r2SCAN run on Hf₄PdGa (P4/mcc) finished: energy above hull = 37 meV/atom, cohesive energy = 5.85 eV/atom, states at Fermi level = 0.65 per eV per atom, unenhanced Sommerfeld coefficient = 9.24 mJ/(mol K²), density = 12.58 g/cm³, formation energy with spin-orbit coupling = -0.454 eV/atom
r2SCAN run on Ba₄Cd₃Tl (I4/mmm) finished: energy above hull = 0.0 meV/atom, cohesive energy = 2.07 eV/atom, states at Fermi level = 0.74 per eV per atom, unenhanced Sommerfeld coefficient = 13.92 mJ/(mol K²), density = 5.94 g/cm³, formation energy with spin-orbit coupling = -0.409 eV/atom
r2SCAN run on Sc₆MgZr₃ (P2₁/m) finished: energy above hull = 46 meV/atom, cohesive energy = 4.27 eV/atom, states at Fermi level = 1.01 per eV per atom, unenhanced Sommerfeld coefficient = 23.7 mJ/(mol K²), density = 3.92 g/cm³
r2SCAN run on Cu3(P2O7)2 (P21/c) finished: energy above hull = 57 meV/atom, cohesive energy = 4.83 eV/atom, states at Fermi level = 0.12 per eV per atom, unenhanced Sommerfeld coefficient = 5.9 mJ/(mol K²), density = 3.47 g/cm³